Simulation summary

At the r²SCANh level, Ti₃GeO₈ (space group No. 21) shows a unit cell volume (Z = 2) of 265.7 Å³ and a volume per atom of 11.07 Å³.
At the r²SCAN+rVV10 level, In₂Se₃ (space group No. 70) shows a unit cell volume (Z = 16) of 2071 Å³.